Simulation summary

NaBrO2·3H2O (space group P-1), holes by HSE06+SOC (remark: The holes are so heavy that they may hop rather than move in bands, which the calculation assumes) -> maximum power factor divided by relaxation time at 300 K 5.5 ×10¹⁰ W/(m K² s), maximum power factor divided by relaxation time at 600 K 5.5 ×10¹⁰ W/(m K² s), maximum power factor divided by relaxation time at 900 K 5.3 ×10¹⁰ W/(m K² s)
CCl$_{2}$F$_{2}$ (CFC-12) (space group Fdd2), under an applied pressure of 2 GPa by PBEsol+D3 -> m$_{e}$* 2.72 mₑ
C14 Laves phase Mg$_{2}$Cu$_{3}$Si by DFT (r2SCAN) -> ρ 5.29 g/cc, energy above the convex hull of competing phases -74 meV per atom, energy of cohesion 3.54 eV per atom, N(E$_{F}$) 0.21 per eV per atom
amorphous C$_{53}$H$_{19}$Si$_{19}$O$_{9}$ (density 2.348 g/cm³) by r2SCAN+rVV10 (remark: a learned potential made the glass) -> Young's modulus (Y) 172.458 GPa, mean coordination 3.382, average bond distance 1.673 Å, per-atom formation energy -0.093 eV per atom, hydrostatic stress (compression positive) 2.540 GPa
RuSi$_{4}$P$_{4}$ (space group P1) by DFT (r2SCAN) (remark: signs depend on the cell's orientation) -> piezoelectric strain tensor component d$_{11}$ 1.3 pC/N, piezoelectric strain tensor component d$_{12}$ 0.1 pC/N, piezoelectric strain tensor component d$_{13}$ -0.7 pC/N, piezoelectric strain tensor component d$_{14}$ 0.0 pC/N, piezoelectric strain tensor component d$_{15}$ 0.3 pC/N, piezoelectric strain tensor component d$_{16}$ -0.3 pC/N
Ba$_{3}$MgGeN$_{4}$ (space group Pnna) by DFT (r2SCAN) -> lattice vibrational free energy at 50 K 51 meV per atom, lattice vibrational free energy at 100 K 47 meV per atom, lattice vibrational free energy at 200 K 32 meV per atom, lattice vibrational free energy at 298 K 8 meV per atom, lattice vibrational free energy at 600 K -103 meV per atom, lattice vibrational free energy at 1000 K -309 meV per atom
Cd$_{6}$SnSSe$_{6}$ (space group R3m) by DFT (r2SCAN) -> incompressibility 68 GPa
LaRh3 (space group R-3m) by DFT (r2SCAN) -> total e–ph coupling constant 1.12, relative contribution of the three lowest phonon branches to λ 50 %, SC transition temperature (Tc) 5.8 K, T$_{c}$^aniso 6.2 K, critical temperature T$_{c}$ estimated with McMillan's equation 6.0 K, superconducting transition temperature from the Allen–Dynes formula 6.5 K; vs expt.: LaRh3 (CeNi3 type, P63/mmc): superconducting temperature = 2.6 K
MgBeSi$_{2}$P$_{4}$ (space group I$\bar{4}$), substitutional C on the P site (CP), under the most favorable growth conditions for the defect by r2SCAN with HSE06 band edges (remark: further charges may be stable) -> formation energy with the Fermi level at midgap 2.05 eV
Li4RhOsO6 (space group C2) by DFT (r2SCAN) -> E$_{hull}$ 0.0 meV per atom, energy of cohesion 4.76 eV per atom, ρ 6.39 g/cc, formation energy E$_{f}$ calculated with spin–orbit coupling (SOC) -1.687 eV per atom
Sr$_{3}$YSe$_{4}$ (space group Cmmm) by r2SCAN+rVV10 -> density of states at the Fermi level 0.26 per eV per atom
K$_{4}$IBr$_{2}$Cl (space group Imma) by r2SCAN+rVV10 -> computed direct gap E$_{g}$^dir 4.64 eV, computed E$_{g}$ (with SOC) 4.43 eV